Q: What does r²SCAN give for NiV₄GeC₂ in P6̄m2, hexagonal?
A: The ε″ (interband, 0.5 eV) is 76, the ε″ (interband, 0.75 eV) is 54, the ε″ (interband, 1 eV) is 50, the ε″ (interband, 1.25 eV) is 46, the ε″ (interband, 1.5 eV) is 34 and the ε″ (interband, 2 eV) is 23.

Q: What does r²SCAN+rVV10 give for BiY₆As₃Se₂ in C2/m, monoclinic?
A: The ε″ (interband, 0.5 eV) is 4.8, the ε″ (interband, 0.75 eV) is 1.6, the ε″ (interband, 1 eV) is 2.1, the ε″ (interband, 1.25 eV) is 2.2, the ε″ (interband, 1.5 eV) is 3.0 and the ε″ (interband, 2 eV) is 4.6.

Task: estimate the r²SCAN result for AlScLa₂O in P4/mmm, tetragonal.
Answer: ε″ (interband, 0.5 eV) 24, ε″ (interband, 0.75 eV) 29, ε″ (interband, 1 eV) 42, ε″ (interband, 1.25 eV) 33, ε″ (interband, 1.5 eV) 24 and ε″ (interband, 2 eV) 19

Q: What does r²SCAN give for Au₈Ag₂Pd in C2/m, monoclinic?
A: The ε″ (interband, 3 eV) is 7.8 and the ε″ (interband, 5 eV) is 4.9.

Task: estimate the r²SCAN result for ZnRh₆V in P4/mmm, tetragonal.
Answer: ε″ (interband, 3 eV) 18 and ε″ (interband, 5 eV) 5.3

Task: estimate the r²SCAN result for PdTi3Te6 in R-3.
Answer: ε″ (interband, 3 eV) 11 and ε″ (interband, 5 eV) 7.6

Q: What does r²SCAN give for NdMn12 in I-4m2?
A: The ε″ (interband, 0.5 eV) is 35, the ε″ (interband, 0.75 eV) is 43, the ε″ (interband, 1 eV) is 34, the ε″ (interband, 1.25 eV) is 31, the ε″ (interband, 1.5 eV) is 26 and the ε″ (interband, 2 eV) is 18.

Task: estimate the r²SCAN result for Gd2Ir2O7 in Fd-3m.
Answer: ε″ (interband, 0.5 eV) 20, ε″ (interband, 0.75 eV) 9.8, ε″ (interband, 1 eV) 5.5, ε″ (interband, 1.25 eV) 1.6, ε″ (interband, 1.5 eV) 0.85 and ε″ (interband, 2 eV) 0.00

Q: What does r²SCAN give for Ga₂Mg₂La in I4/mmm, tetragonal?
A: The ε″ (interband, 0.5 eV) is 38, the ε″ (interband, 0.75 eV) is 45, the ε″ (interband, 1 eV) is 37, the ε″ (interband, 1.25 eV) is 36, the ε″ (interband, 1.5 eV) is 24 and the ε″ (interband, 2 eV) is 19.

Q: What does r²SCAN give for ScMg2Ag in F-43m?
A: The ε″ (interband, 3 eV) is 10 and the ε″ (interband, 5 eV) is 7.7.

Task: estimate the r²SCAN result for GaLaSr in Pnma, orthorhombic.
Answer: ε″ (interband, 3 eV) 9.9 and ε″ (interband, 5 eV) 4.1

Q: What does r²SCAN give for Pd₂Y₂Ge in C2/c, monoclinic?
A: The ε″ (interband, 0.5 eV) is 41, the ε″ (interband, 0.75 eV) is 43, the ε″ (interband, 1 eV) is 34, the ε″ (interband, 1.25 eV) is 34, the ε″ (interband, 1.5 eV) is 27 and the ε″ (interband, 2 eV) is 18.

Task: estimate the r²SCAN result for Ga₂ZnPt₄Mg in R3̄m, rhombohedral.
Answer: ε″ (interband, 3 eV) 11 and ε″ (interband, 5 eV) 5.7

Task: estimate the r²SCAN result for Pt₂LaCa₂ in P2₁/m, monoclinic.
Answer: ε″ (interband, 3 eV) 8.5 and ε″ (interband, 5 eV) 6.4

Q: What does r²SCAN give for PrB₂C₂ in P4/mbm, tetragonal?
A: The ε″ (interband, 3 eV) is 3.9 and the ε″ (interband, 5 eV) is 4.9.

Q: What does r²SCAN give for AgCoLa₃ in C2/m, monoclinic?
A: The ε″ (interband, 3 eV) is 11 and the ε″ (interband, 5 eV) is 4.6.

Task: estimate the r²SCAN result for CoMoW₂B₃ in Cmcm, orthorhombic.
Answer: ε″ (interband, 0.5 eV) 86, ε″ (interband, 0.75 eV) 59, ε″ (interband, 1 eV) 49, ε″ (interband, 1.25 eV) 37, ε″ (interband, 1.5 eV) 34 and ε″ (interband, 2 eV) 28

Q: What does r²SCAN give for Sr3Rh4Zn4 in I-43m?
A: The ε″ (interband, 3 eV) is 9.1 and the ε″ (interband, 5 eV) is 5.2.

Task: estimate the r²SCAN result for BaRhIn in P213.
Answer: ε″ (interband, 3 eV) 8.9 and ε″ (interband, 5 eV) 3.7

Q: What does r²SCAN give for Ti₄ScN₅ in Immm, orthorhombic?
A: The ε″ (interband, 3 eV) is 2.7 and the ε″ (interband, 5 eV) is 8.4.

Task: estimate the r²SCAN result for Ru₃ZrSc₂ in P3̄m1, trigonal.
Answer: ε″ (interband, 0.5 eV) 51, ε″ (interband, 0.75 eV) 20, ε″ (interband, 1 eV) 7.5, ε″ (interband, 1.25 eV) 5.9, ε″ (interband, 1.5 eV) 12 and ε″ (interband, 2 eV) 17

Task: estimate the r²SCAN result for Pd₃Nd₂Ge₅ in Ibam, orthorhombic.
Answer: ε″ (interband, 3 eV) 13 and ε″ (interband, 5 eV) 8.1

Q: What does r²SCAN+rVV10 give for Bi₂GaIn₂ in Ibam, orthorhombic?
A: The ε″ (interband, 0.5 eV) is 194, the ε″ (interband, 0.75 eV) is 108, the ε″ (interband, 1 eV) is 85, the ε″ (interband, 1.25 eV) is 67, the ε″ (interband, 1.5 eV) is 46 and the ε″ (interband, 2 eV) is 26.

Task: estimate the r²SCAN result for Pt₂Ni₁₂Si₇ in P6̄, hexagonal.
Answer: ε″ (interband, 0.5 eV) 35, ε″ (interband, 0.75 eV) 24, ε″ (interband, 1 eV) 28, ε″ (interband, 1.25 eV) 24, ε″ (interband, 1.5 eV) 21 and ε″ (interband, 2 eV) 19

Q: What does r²SCAN give for Ir₄Ca₂GeSi₃ in P4̄m2, tetragonal?
A: The ε″ (interband, 0.5 eV) is 48, the ε″ (interband, 0.75 eV) is 45, the ε″ (interband, 1 eV) is 34, the ε″ (interband, 1.25 eV) is 33, the ε″ (interband, 1.5 eV) is 27 and the ε″ (interband, 2 eV) is 16.

Task: estimate the r²SCAN result for Al₃PtNi₂ in P3̄m1, trigonal.
Answer: ε″ (interband, 0.5 eV) 25, ε″ (interband, 0.75 eV) 8.3, ε″ (interband, 1 eV) 4.5, ε″ (interband, 1.25 eV) 5.2, ε″ (interband, 1.5 eV) 4.9 and ε″ (interband, 2 eV) 6.3

Q: What does r²SCAN give for Ir₂MoNb in P4/mmm, tetragonal?
A: The ε″ (interband, 3 eV) is 29 and the ε″ (interband, 5 eV) is 14.

Task: estimate the r²SCAN+U result for V₂NaCl₆ in C2/m, monoclinic.
Answer: ε″ (interband, 0.5 eV) 0.41, ε″ (interband, 0.75 eV) 0.45, ε″ (interband, 1 eV) 0.33, ε″ (interband, 1.25 eV) 0.05, ε″ (interband, 1.5 eV) 0.00 and ε″ (interband, 2 eV) 0.00

Q: What does r²SCAN give for L12 InMg₃?
A: The ε″ (interband, 0.5 eV) is 52, the ε″ (interband, 0.75 eV) is 21, the ε″ (interband, 1 eV) is 50, the ε″ (interband, 1.25 eV) is 66, the ε″ (interband, 1.5 eV) is 31 and the ε″ (interband, 2 eV) is 14.

Task: estimate the r²SCAN result for Au₉Mg₃Ca₂ in C222, orthorhombic.
Answer: ε″ (interband, 3 eV) 6.4 and ε″ (interband, 5 eV) 4.8

Task: estimate the r²SCAN result for Y2ZnIn3 in Fmmm.
Answer: ε″ (interband, 0.5 eV) 29, ε″ (interband, 0.75 eV) 24, ε″ (interband, 1 eV) 21, ε″ (interband, 1.25 eV) 22, ε″ (interband, 1.5 eV) 19 and ε″ (interband, 2 eV) 23

Task: estimate the r²SCAN result for BiIn₂La₈ in C2/m, monoclinic.
Answer: ε″ (interband, 3 eV) 10 and ε″ (interband, 5 eV) 5.2